Computed values

1. Cs3ZnBr5 [I4/mcm, no. 140]: r2SCAN+rVV10 C_V at 50 K 150.3 J/(mol K), C_V at 100 K 194.4 J/(mol K), C_V at 200 K 215.1 J/(mol K), C_V at 298 K 220.5 J/(mol K), C_V at 600 K 223.2 J/(mol K), C_V at 1000 K 224.1 J/(mol K)
2. CaHf4N5 [R-3m]: DFT-r2SCAN ΔE_hull 18 meV atom⁻¹, cohesive energy 7.01 eV atom⁻¹, total density of states (TDOS) at E_F 0.25 per eV per atom, unrenormalized Sommerfeld coefficient γ_0 5.9 mJ/(mol K²), crystal density 11.31 g cm⁻³, formation energy per atom including spin-orbit coupling -1.861 eV atom⁻¹
3. L12 ZrRh3 [Pm-3m, no. 221]: DFT-PBEsol lowest optical phonon frequency at Γ (imaginary shown as negative) 157.3 cm^-1, average linear thermal expansion coefficient at 300 K 8.156 ×10⁻⁶ K⁻¹, overall Grueneisen parameter (T = 300 K) 2.170, isobaric heat capacity C_p at T = 300 K 98.44 J/(mol K), entropy at 298.15 K 130.08 J/(mol K)
4. Zn-substituted Ag9In4 (3 of 16 In sites): DFT-r2SCAN relative volume of formation -5.13 %, enthalpy of formation -0.0509 eV/atom, E(compound) − E(competing phases) -0.0018 eV/atom
5. Co21Sn2B6 [Fm-3m, no. 225]: DFT-r2SCAN ΔE_hull 39 meV atom⁻¹, cohesive energy 5.01 eV atom⁻¹, total density of states (TDOS) at E_F 0.93 per eV per atom, unrenormalized Sommerfeld coefficient γ_0 63.8 mJ/(mol K²), crystal density 8.80 g cm⁻³, formation energy per atom including spin-orbit coupling -0.079 eV atom⁻¹
6. Mn2VSe6 [C2/m, no. 12]: r2SCAN+rVV10 ΔE_hull 17 meV atom⁻¹, cohesive energy 3.84 eV atom⁻¹, total density of states (TDOS) at E_F 0.34 per eV per atom, unrenormalized Sommerfeld coefficient γ_0 7.20 mJ/(mol K²), crystal density 5.47 g cm⁻³
7. VMnNiPt [Pmmm, no. 47]: DFT-r2SCAN ΔE_hull 3 meV atom⁻¹, cohesive energy 5.06 eV atom⁻¹, total density of states (TDOS) at E_F 0.47 per eV per atom, unrenormalized Sommerfeld coefficient γ_0 4.48 mJ/(mol K²), crystal density 11.36 g cm⁻³, formation energy per atom including spin-orbit coupling -0.494 eV atom⁻¹
8. Y2CoIrGa4 [Amm2, no. 38]: DFT-r2SCAN ΔE_hull 54 meV atom⁻¹, cohesive energy 4.59 eV atom⁻¹, total density of states (TDOS) at E_F 0.68 per eV per atom, unrenormalized Sommerfeld coefficient γ_0 12.80 mJ/(mol K²), crystal density 8.25 g cm⁻³, formation energy per atom including spin-orbit coupling -0.661 eV atom⁻¹
9. Sc5Ni2In4 [Pbam]: DFT-r2SCAN ΔE_hull 0.0 meV atom⁻¹, cohesive energy 4.14 eV atom⁻¹, total density of states (TDOS) at E_F 0.48 per eV per atom, unrenormalized Sommerfeld coefficient γ_0 12.3 mJ/(mol K²), crystal density 6.13 g cm⁻³
10. La4Bi2PSe [P2/m, no. 10]: r2SCAN+rVV10 ΔE_hull 51 meV atom⁻¹, cohesive energy 5.20 eV atom⁻¹, total density of states (TDOS) at E_F 0.32 per eV per atom, unrenormalized Sommerfeld coefficient γ_0 6.00 mJ/(mol K²), crystal density 7.05 g cm⁻³, formation energy per atom including spin-orbit coupling -1.661 eV atom⁻¹
11. MgZr2Al [P4/mmm, no. 123]: DFT-PBEsol lowest optical phonon frequency at Γ (imaginary shown as negative) 112.7 cm^-1, average linear thermal expansion coefficient at 300 K 9.530 ×10⁻⁶ K⁻¹, overall Grueneisen parameter (T = 300 K) 1.221, isobaric heat capacity C_p at T = 300 K 95.28 J/(mol K), entropy at 298.15 K 121.16 J/(mol K)
12. ScRhAu2 [I4/mmm]: DFT-r2SCAN ΔE_hull 50 meV atom⁻¹, cohesive energy 4.75 eV atom⁻¹, total density of states (TDOS) at E_F 0.29 per eV per atom, unrenormalized Sommerfeld coefficient γ_0 2.72 mJ/(mol K²), crystal density 13.52 g cm⁻³, formation energy per atom including spin-orbit coupling -0.699 eV atom⁻¹